Calculated properties

Compound, Space group, System, Functional, Remark, Result
triclinic Br3AsF6, P-1, -, r²SCAN+rVV10 shifted to the HSE06 gap, -, refractive index n at 51° from [100] (λ = 589 nm) 1.51; principal refractive index at 589 nm (45° from b) 1.75; index of refraction at 589 nm for light polarized 32° from the c-axis 2.09
trigonal Ti2Si2MoC5, P3m1, -, PBEsol+SOC, -, D(E) averaged from about 0.2 eV below to about 0.2 eV above EF 0.395 states/eV per atom
tetragonal GaRh5Ca2B2, P4/mbm, -, r²SCAN, -, ε2^inter(0.5 eV) 72; ε2^inter(0.75 eV) 35; ε2^inter(1 eV) 26; ε2^inter(1.25 eV) 17; ε2^inter(1.5 eV) 14; ε2^inter(2 eV) 16
orthorhombic Al5Co6Nb, Cmmm, -, PBEsol, -, longitudinal acoustic velocity (polycrystalline average) 6.826 km/s; transverse elastic wave velocity in the polycrystal 3.682 km/s; ΘD (elastic) 537.4 K
Ir5Ga, Cmmm, -, r²SCAN, -, perceptual lightness L* 86; CIELAB a* -2; b* 3; colour coordinate C* (CIELAB) 4
tetragonal Rb2CrCl4 (dirubidium tetrachlorochromate), I4/mmm, -, r²SCAN+U+rVV10, -, B0 25 GPa
orthorhombic Li3CrO4 (lithium chromate(V)), P2_12_12_1, -, HSE06, -, max abs(m) in Cr atomic spheres 0.79 Bohr magnetons
Ag2NiCr2Se6, C2/m, -, r²SCAN, "metallic, and in good metals electrons carry most of the heat", B/G 3.48; longitudinal acoustic velocity 3.59 km/s; vt 1.63 km/s; Debye sound velocity vD 1.84 km/s; Debye temperature 200 K; amorphous limit of the lattice thermal conductivity 0.51 W/mK
orthorhombic Ti2Mg3O7, Cmc2_1, at 600 K, r²SCAN, -, phonon frequency at 50% of cumulative κ_lat (grain size 100 nm) 90 cm⁻¹; phonon frequency at 90% of cumulative κ_lat (grain size 100 nm) 362 cm⁻¹
monoclinic Au4Rb5, P2_1/c, -, r²SCAN, -, total DOS at the Fermi energy calculated with SOC 0.51 per eV per atom
Pd3CuSn2, P4/mmm, -, PBEsol, -, E_form -0.3 eV per atom
orthorhombic Zn3Cu2Ir3, Immm, -, SevenNet-l3i5 (machine-learned potential), -, isotropic shear modulus μ (Hill approximation) 54.60 GPa; polycrystalline Young's modulus (Hill) 148.8 GPa; ν_VRH 0.363; longitudinal acoustic velocity (polycrystalline average) 4.281 km/s; transverse elastic wave velocity in the polycrystal 1.986 km/s; ΘD (elastic) 279.7 K
In5PAs3Sb, Imm2, -, PBEsol, -, lowest optical phonon frequency at Γ (imaginary shown as negative) 34.94 cm⁻¹; average lattice thermal conductivity at room temperature 10.22 W/mK; mean κ_lat of the monoisotopic crystal at room temperature 10.24 W/mK
monoclinic LaCs4I7, C2/m, -, r²SCAN+rVV10, -, zz component of the La electric-field-gradient tensor in its principal axis system 10.4 ×10²¹ V/m²; (Vxx − Vyy)/Vzz at the La site 0.41; absolute value of eQV_zz/h at the lanthanum nucleus 52.0 MHz; highest ν_NQR(La) 11.0 MHz
monoclinic InPtPd6, C2/m, -, r²SCAN, -, R(450 nm) 61 %; R(550 nm) 65 %; R(633 nm) 69 %; R(650 nm) 70 %
triclinic Rb2Sb2TeSe3, P1, -, SCAN, doubtful: it includes the strain energy of another functional's geometry, E_form -0.7 eV per atom
orthorhombic NiZrSi, Pnma, on the lattice of ZrPtSi, OFR2, -, D(E) averaged from about 0.4 eV below to about 0.4 eV above EF 0.518 states/eV per atom
monoclinic C6H8Cl2N4O8, P2_1/c, -, r²SCAN+rVV10, -, conduction-band density-of-states effective mass 13 mₑ; CB effective density of states at room temperature 1.2e+21 cm⁻³; energy separation between the two lowest conduction bands 0.00 eV; effective mass of a hole (m*h) 9.6 mₑ; valence-band density-of-states effective mass 14 mₑ; VB effective density of states at room temperature 1.3e+21 cm⁻³
CaZn2GaSi, I-4m2, -, r²SCAN, -, zz component of the Ca electric-field-gradient tensor in its principal axis system 1.38 ×10²¹ V/m²; (Vxx − Vyy)/Vzz at the Ca site 0.00; absolute value of eQV_zz/h at the calcium nucleus 1.36 MHz; highest ν_NQR(Ca) 0.292 MHz; zz component of the Zn electric-field-gradient tensor in its principal axis system -4.95 ×10²¹ V/m²; (Vxx − Vyy)/Vzz at the Zn site 0.01
tetragonal InCuTiMg, P4mm, -, r²SCAN, -, mean atomic spin moment of titanium including its induced spin density 0.98 Bohr magnetons
triclinic PdY4O7, P-1, -, r²SCAN, -, VB1–VB2 splitting 0.06 eV
trigonal WTaCsN4, P-3m1, -, r²SCAN+rVV10, -, B0 51 GPa
rhombohedral SnAu3Mg4, R-3m, -, r²SCAN, -, E_form -0.5 eV per atom
rhombohedral MgCN2 (magnesium carbodiimide), R-3m, "(11-20) surface, 8.2 Å film", r²SCAN, -, surface ionization potential 5.5 eV
Ag2TiF6, P42/mnm, Al on Ti's site, r²SCAN with HSE06 band edges, further charges may be stable, emission FWHM at room temperature for electron capture in charge state 0 0.64 eV
MoO(PO4), P4/n, at 300 K, r²SCAN+U+rVV10, -, "median phonon group velocity (heat-carrying modes, κ_max direction) 2.7 km/s; median heat-carrier lifetime in the most thermally conductive direction 14 ps"
C2HCl5, Pnma, at 2 GPa, r²SCAN+D3(BJ), -, electron band mass 2.13 mₑ
tetragonal GaInZrHf, P4mm, -, TPSS, -, E_form -0.4 eV per atom
Cu2ZnSiTe2S2, C2, -, r²SCAN + spin-orbit coupling, -, energy separation between the VBM and the split-off band 0.23 eV; SOC-induced valence-band spin splitting 33 meV; valence-band spin-splitting coefficient α 0.32 eV Å; conduction-band spin splitting 0.00 meV; conduction-band spin-splitting coefficient α 0.27 eV Å
beta-carborundum, -, antisite C on the Si sublattice adjacent to a Si vacancy, HSE06, C_Si–v_Si can rearrange into a lower defect; v_Si can rearrange into a lower defect, association energy for C_Si⁰ + V_Si⁰ ⇌ (C_Si-V_Si)⁰ (positive if bound) 0.46 eV; association energy for C_Si⁰ + V_Si⁻ ⇌ (C_Si-V_Si)⁻ (positive if bound) 0.34 eV
triclinic C9H12ClN3O3Zn, P-1, -, r²SCAN+rVV10, -, conduction-band density-of-states effective mass 4.2 mₑ; CB effective density of states at room temperature 2.1e+20 cm⁻³; energy separation between the two lowest conduction bands 0.22 eV; effective mass of a hole (m*h) 6.6 mₑ; valence-band density-of-states effective mass 6.4 mₑ; VB effective density of states at room temperature 4.1e+20 cm⁻³
tetragonal NbScGe, P4/nmm, no spin, r²SCAN, -, E_form -0.7 eV per atom